Calculated properties

With hybrid DFT (HSE06), we obtain for Y₂TiMoCSi₂ (#1) a magnetization M of 0.05 Bohr magnetons per atom.
With DFT (r2SCAN), we obtain for Na3BeO3 (P21/c) a magnetization M of 0.14 Bohr magnetons per atom.
With DFT (r2SCAN), we obtain for La₂Pt₃Si (lanthanum platinum silicide) (#11) a magnetization M of 0.00 Bohr magnetons per atom.
Calculations on LaIr₂Zn₂ intermetallic (#139) with DFT (r2SCAN) yield a magnetization M of 0.00 Bohr magnetons per atom.
With r2SCAN+rVV10, we obtain for Sn₃As₂Te₂S₄ (#166) a magnetization M of 0.00 Bohr magnetons per atom.
Calculations on CeNd2Os2 (Immm) with DFT (PBEsol) (remark: 4f moments left out) yield a magnetization M of 0.00 Bohr magnetons per atom.
With r2SCAN+rVV10, we obtain for wurtzite BeS a magnetization M of 0.00 Bohr magnetons per atom.
With DFT (r2SCAN), we obtain for Ti₇W₆O₃₀ (titanium tungsten oxide) (#143) (remark: the magnetic order is undecided) a magnetization M of 0.04 Bohr magnetons per atom.
With DFT (r2SCAN), we obtain for AcOsGe3 (Pm-3n) a magnetization M of 0.00 Bohr magnetons per atom.
Calculations on Na2BaNpCl8 (P2/m) with r2SCAN+U yield a magnetization M of 0.25 Bohr magnetons per atom.
Calculations on Zn2CoTeO6 (C2/c) with r2SCAN+U yield a magnetization M of 0.00 Bohr magnetons per atom.
Calculations on CsNi₂SiAsO₇ (#148) with r2SCAN+U+rVV10 yield a magnetization M of 0.00 Bohr magnetons per atom.
Calculations on Hf₈Tl₂Al₂N₅ (hafnium thallium aluminum nitride) (#164) with DFT (PBEsol) yield a magnetization M of 0.00 Bohr magnetons per atom.
Calculations on Ta₂CrMn₈Al intermetallic (#8) with DFT (r2SCAN) yield a magnetization M of 0.00 Bohr magnetons per atom.
With DFT (r2SCAN), we obtain for U₂MnCo₃Si₄ (uranium manganese cobalt silicide) (#115) a magnetization M of 0.25 Bohr magnetons per atom.
Calculations on AgSe2O5 (C2/c) with r2SCAN+rVV10 yield a magnetization M of 0.00 Bohr magnetons per atom.